Q: What does r2SCANh give for Pb3P2O8 (P3, #143) (remark: the crystal is unstable)?
A: The decomposition energy for PbO(s) release is 0.71 eV per formula unit of PbO.